{"formula": "Ag₂FeF₆", "sg": "C2/m, No. 12", "xc": "r²SCAN", "magnetisation [T]": 0.38, "spin polarisation at Fermi level [%]": 100}
{"formula": "ilmenite-type NiMnO₃", "sg": "R-3, No. 148", "xc": "r2SCAN+U", "magnetisation [T]": 0.25, "observed": "saturation magnetisation = 0.126 T (ilmenite, 298 K)"}
{"formula": "K₅EuTaP₄", "sg": "Cc, No. 9", "xc": "r2SCAN+rVV10", "magnetisation [T]": 0.25}
{"formula": "LaRh₄O₈", "sg": "R-3m, No. 166", "xc": "r²SCAN", "magnetisation [T]": 0.065, "spin polarisation at Fermi level [%]": -77}
{"formula": "Rb₄Y₃UTe₈", "sg": "R-3m, No. 166", "xc": "r2SCAN+rVV10", "magnetisation [T]": 0.058}
{"formula": "Na₃MoF₆", "sg": "P2₁/c, No. 14", "xc": "r2SCAN+U", "magnetisation [T]": 0.27}
{"formula": "Fe5Ni2Pt", "sg": "I4/mmm", "xc": "r²SCAN", "magnetisation [T]": 1.97, "spin polarisation at Fermi level [%]": -54}
{"formula": "RbBaZn₂F₈", "sg": "I-4, No. 82", "xc": "r²SCAN", "magnetisation [T]": 0.056, "spin polarisation at Fermi level [%]": -100}